Computed values

We ran DFT (r2SCAN) on SrAu3Al4 in P4/mmm and found that its reflectance at 450 nm is 34 %, its reflectance at 550 nm is 60 %, its reflectance at 633 nm is 74 % and its reflectance at 650 nm is 75 %.

When Ni3Si2 in Pnma is calculated with DFT (r2SCAN), the reflectance at 450 nm is 40 %, the reflectance at 550 nm is 54 %, the reflectance at 633 nm is 59 % and the reflectance at 650 nm is 60 %.

When Sc6As3PS2 in C2/m is calculated with DFT (r2SCAN), the reflectance at 450 nm is 35 %, the reflectance at 550 nm is 34 %, the reflectance at 633 nm is 32 % and the reflectance at 650 nm is 31 %.

When TiTa2Nb6 in C2/m is calculated with DFT (r2SCAN), the reflectance at 450 nm is 53 %, the reflectance at 550 nm is 49 %, the reflectance at 633 nm is 55 % and the reflectance at 650 nm is 58 %.